- NbTeSe (space group #51): r²SCAN+D4 volume of the conventional unit cell 297.7 Å³, number of formula units Z 4
- HfZr₃Mo₂Ge₄ (space group #38): PBEsol unit cell volume 346.9 Å³, number of formula units Z 2